Computed values

Within HSE06, a N atom occupying an O lattice site (NO) in Ba₄RhSbO₈ (Cmmm, orthorhombic) (Wyckoff 8o, x = 0.25, y = 0, z = 0.26) is found to have a transition level above valence band (+1/0) of 0.66 eV, a transition level below conduction band (+1/0) of 1.18 eV, a transition level above valence band (0/-1) of 1.40 eV and a transition level below conduction band (0/-1) of 0.44 eV.

Within HSE06, interstitial Al (Alᵢ) in GaAlP₂ (I4̄2d, tetragonal) is found to have a transition level above valence band (+1/0) of 2.24 eV and a transition level below conduction band (+1/0) of 0.05 eV.